Calculated properties

Na3Pb2NpSe6 in C2/m, #12 by r2SCAN+rVV10 => m(Np) 2.97 μB
CaLa2N in R3m by r2SCAN+rVV10 => m(Ca) 0.12 μB
PbTa3(PO4)6 in R3 by r2SCAN => m(Pb) 0.20 μB
MgMnPd14 in P4/mmm, #123 by r2SCAN => m(Mn) 4.19 μB
MnCo6As4 in P-6m2, #187 by r2SCAN => m(Mn) 4.18 μB
Cu3MgMn4O12 in Im-3, #204 by r2SCAN+U => m(Cu) -0.66 μB, m(Mn) 2.57 μB, m(O) -0.06 μB
Ca6PuO8 in Fm-3m, #225 by r2SCAN => m(Pu) 3.57 μB
Ag7CrF12 in R-3, #148 by r2SCAN+U => m(Cr) 2.35 μB
Sr3CoFe2O9 in C2/m by r2SCAN+U => m(Co) 2.54 μB, m(Fe) 3.37 μB
KTl3Mn2Cl9 in P-3m1, #164 by r2SCAN+U+rVV10 => m(Mn) 4.14 μB
K2CuF8 in C2/m, #12 by r2SCAN => m(Cu) 0.52 μB
Zr3IBr7 in P3m1, #156 by r2SCAN+rVV10 => m(Zr) 0.37 μB
ordered Hf0.5Ti1.5Mn in P4/mmm, #123 by r2SCAN => m(Hf) 0.09 μB, m(Mn) 2.79 μB
Gd5Pb3 in P63/mcm, #193 by r2SCAN => m(Pb) -0.14 μB
MnFe3Cr2(PO4)6 in P1, #1 by r2SCAN+U => m(Mn) -3.28 μB
LaCeI5 in P21/m, #11 by r2SCAN+rVV10 => m(La) 0.18 μB, m(Ce) 1.33 μB